1. sodium indium aluminum chloride (NaIn2AlCl6) (#164): r2SCAN+rVV10 in-plane (ab) hole effective mass 1.0 mₑ, hole mass parallel to the c-axis 36 mₑ
2. LaAu3(CN)6·3H2O (#193): r2SCAN+rVV10 in-plane (ab) hole effective mass 0.74 mₑ, hole mass parallel to the c-axis 39 mₑ
3. PdCsHBr6 (#2): r2SCAN+rVV10 hole eff. mass (25° from [110]) 0.99 mₑ, hole effective mass at 2 degrees from the crystallographic c direction 2.2 mₑ, hole eff. mass (5° from [1−10]) 31 mₑ
4. C17H18BrO2P (P-1): r2SCAN+rVV10 hole effective mass at 12 degrees from the crystallographic c direction 7.7 mₑ, hole mass 9° off the bc-plane normal 15 mₑ
5. HfK2SeS2 (#63): r2SCAN+rVV10 hole eff. mass (b direction) 0.57 mₑ, hole mass parallel to the c-axis 0.70 mₑ, hole effective mass along [100] 9.8 mₑ
6. C14H9Cl2N (#2): r2SCAN+rVV10 m_h at 11° to [100] 2.5 mₑ, hole effective mass at 21° from the b axis 3.5 mₑ, hole eff. mass (20° from ab-plane normal) 4.6 mₑ
7. C4H4ClCuN2S (#2): r2SCAN+rVV10 hole effective mass at 10° from the b axis 17 mₑ, hole mass 18° off the bc-plane normal 29 mₑ
8. CsNaThBr6 (P-31c): r2SCAN+rVV10 in-plane (ab) hole effective mass 13 mₑ, hole mass parallel to the c-axis 12 mₑ
9. C13H13AgN4O4S (P-1): r2SCAN+rVV10 hole mass 11° off the bc-plane normal 8.6 mₑ, hole effective mass at 22 degrees from the crystallographic c direction 17 mₑ, hole effective mass at 22° from the b axis 29 mₑ
10. C10H24Cl2GeP2 (#15): r2SCAN+rVV10 hole eff. mass (19° from ab-plane normal) 19 mₑ, hole eff. mass (b direction) 33 mₑ, m_h at 19° to [100] 36 mₑ
11. rubidium zinc selenide (Rb2ZnSe2) (#72): r2SCAN+rVV10 hole effective mass along [100] 1.7 mₑ, hole mass parallel to the c-axis 2.3 mₑ, hole eff. mass (b direction) 7.5 mₑ
12. BaRh(BO3)2 (R-3): DFT (r2SCAN) in-plane (ab) hole effective mass 2.9 mₑ, hole mass parallel to the c-axis 5.1 mₑ